According to r²SCAN+U, VO (vanadium monoxide) (#59) (for T = 600 K) has a 3rd-order/2nd-order force ratio in percent for thermal displacements with classical statistics of 23, a percent of heat-carrying phonon scattering due to four-phonon processes of 12 and a 100 × κ_C/(κ_P + κ_C) of 1.
At the r²SCAN+U level, V2SiO5 (#70) shows an E_form of -2.75 eV atom⁻¹.
At the DFT (PBEsol) level, Ti3Pt2PdIn2Al (#38) shows a lowest optical phonon frequency at Γ (imaginary shown as negative) of 69.08 cm⁻¹.
At the MACE-MPA-0 (machine-learned potential) level, Na2ScO6Br (#148) shows an incompressibility of 106 GPa.
According to r²SCAN+U, CrTiTaO6 (P42nm) has an E_form of -3.02 eV atom⁻¹.
At the DFT (r2SCAN) level, Hf2IrAu3 (P4mm) shows a mean atoms-in-molecules (AIM) basin volume for Hf of 12.5 Å³, a mean atoms-in-molecules (AIM) basin volume for Ir of 20.8 Å³ and a mean atoms-in-molecules (AIM) basin volume for Au of 20.5 Å³.
According to DFT (r2SCAN), Sr2Pt3Al9 (Cmcm) has a partial DOS of Sr 4d states at E_F per eV and Sr atom of 0.30, a partial DOS of Pt 5d states at E_F per eV and Pt atom of 0.072 and a partial DOS of Al 3p states at E_F per eV and Al atom of 0.12.
According to DFT (r2SCAN), ZrNi5Al2 (#139) has a NN Ni–Al separation of 2.44 angstrom, a Ni–Ni nearest-neighbor distance of 2.64 angstrom and a NN Zr–Ni separation of 2.64 angstrom.
According to DFT (r2SCAN), Ag2MgTeS4 (Imma) has a N(E_F) of 0.057 per eV per atom.
According to HSE06+SOC, SrSe2 (#140) has a σ/τ (undoped, 900 K) of 0.0013 ×10¹⁸ per Ω m s.
According to r²SCANh, Mg2Zn4Se5S (#1) has a calculated bandgap of 2.78 eV.
According to DFT (r2SCAN), TiRhP (Pnma) has a plasma frequency ω_p of 1.12 eV, an rms Fermi velocity ⟨v_F²⟩^(1/2) of 2.30 ×10⁵ m/s, a figure of merit ρ_0λ of 95.3 ×10⁻¹⁶ Ω m², a smallest principal plasma frequency of 1.04 eV, a ħω_p (max) of 1.21 eV and a product of bulk resistivity and mean free path (ρ_0λ) along the optimal axis of 86.7 ×10⁻¹⁶ Ω m².
According to DFT (r2SCAN), Sc2HfCuAu2Zn3 (Amm2) has a CIELAB lightness of 81, a colour parameter a* of 1, a CIE 1976 b* coordinate of 4 and a CIELAB chroma C* of 4.
Experiment gives CuInS2 (roquesite, I-42d) a hole mass of 1.3 m_e (Hall effect). According to DFT (r2SCAN), CuAu-ordered copper indium sulfide (#115) has an in-plane (ab) hole effective mass of 0.88 m₀ and a hole effective mass along the c axis of 1.0 m₀.
According to DFT (r2SCAN), BaCu2Ga2 (I4/mmm) has an interband contribution to ε_2 at 3 eV of 7.1 and an interband contribution to ε_2 at 5 eV of 5.3.
According to DFT (r2SCAN), Ca8Rh3Au2 (#65) has an elastic stiffness constant C44 of 12.2 GPa, an elastic stiffness constant C55 of 29.0 GPa and an elastic stiffness constant C66 of 12.0 GPa.
According to DFT (r2SCAN), ScSi3 (#63) has an E_form of -0.32 eV atom⁻¹.
According to r²SCAN+rVV10, non-crystalline Ga–Sb–Te–Se (28 at.% Ga, 27 at.% Sb, 39 at.% Te and 6 at.% Se) (remark: a learned potential made the glass; this method failed its lab check; its conductivities tend to be low) has an Allen-Feldman thermal conductivity at 600 K of 0.151 W/(m K).
At the SG4 level, Li2AgAuTiS4 (I222) shows a conduction-band effective mass of 0.55 m₀.
According to r²SCAN with HSE06 band edges, Zn-site Al in ZnS (zinc sulfide) (#156) (Wyckoff 1b, x = 1/3, y = 2/3, z = 0.38, at the chemical potential limit most favourable to the defect) has a defect formation energy at the valence band maximum (q = +1) of -2.02 eV, a defect formation energy at the valence band maximum (q = 0) of 1.33 eV and a defect formation energy at the valence band maximum (q = -1) of 5.17 eV.
At the DFT (r2SCAN) level, Nb2Ni2Au (P4/mbm) shows an interband contribution to ε_2 at 3 eV of 23 and an interband contribution to ε_2 at 5 eV of 10.
According to DFT (r2SCAN), Mg3ZnO4 (Pmmm) has an average frequency weighted by the Mg partial VDOS of 344 cm⁻¹, an average frequency weighted by the Zn partial VDOS of 184 cm⁻¹ and an average frequency weighted by the O partial VDOS of 431 cm⁻¹.
According to DFT (r2SCAN), rock-salt sodium chloride has a dimensionless Fröhlich coupling strength for electrons of 3.03, an electron polaron binding energy of 103 meV, an electron effective mass including polaronic renormalisation of 0.76 m₀, a Fröhlich polaron coupling constant for holes of 7.64 and an average energy of the polar longitudinal-optic modes of 32 meV.
At the DFT (r2SCAN) level, Ho2Mo2C3 (#12) shows a ħω_p of 2.6 eV, a r.m.s. band velocity at the Fermi level of 0.30 ×10⁶ m/s, a N_↑(E_F) + N_↓(E_F) of 0.42 per eV per atom, an electron–phonon coupling constant λ of 0.47, a λ_tr of 0.51 and an energy below which phonons contribute 50% of the transport coupling constant λ_tr of 26 meV.
According to DFT (r2SCAN), Zn3MoN4 (Pmn21) has a ∂E_g/∂p of 5.0 meV/GPa, a calculated band gap volume deformation potential of -0.81 eV, a calculated direct band gap deformation potential ∂E_g,dir/∂ln V of -0.70 eV and a bulk modulus of 161 GPa.
At the DFT (PBEsol) level, MgYZn2 (#225) shows an electron-phonon coupling parameter of 0.299 and an electron MFP at 300 K of 11.48 nm.
According to vdW-DF, Zn3SSeTe (#44) (ε_[010] = -1.5%, uniaxial) has a calculated bandgap of 1.30 eV.
According to r²SCAN with HSE06 band edges, Ge-site Al in La3CuGeS7 (#173) (under the most favorable growth conditions for the defect) (remark: further charges may be stable) has a defect formation energy at mid-gap of -0.62 eV.
According to r²SCAN+rVV10, Cs2Ga2As2O (#12) (for T = 300 K) has a phonon frequency below which 50% of the heat is carried for a grain size of 100 nm of 47 cm⁻¹ and a phonon frequency below which 90% of the heat is carried for a grain size of 100 nm of 134 cm⁻¹.
According to a hydrogen-like model (on r²SCAN+rVV10's band mass), a Cl interstitial in CdIn4Sb4Se (#160) (remark: a hydrogen-like estimate) has an acceptor level position above E_v of 0.03 eV and a depth ΔE of the deepest defect level from the closer of E_c and E_v of 0.03 eV.
According to rVV10, vanadium-site Ta (site 1 of 2) in ordered WVS3.5Se0.5 (#1) (1 of 4 replaced) has a unit-cell edge length a of 3.255 angstrom, a b-axis lattice constant of 5.634 angstrom, a unit-cell edge length c of 12.80 angstrom, a mean distance between the dopant and its 6 nearest neighbours of 2.460 angstrom and a change in cell volume per atom of 1.733 %.
At the hybrid DFT (HSE06) level, C9H6DyN3O7 (P-1) (remark: 4f levels left out) shows a calculated E_g (monolayer) of 3.36 eV.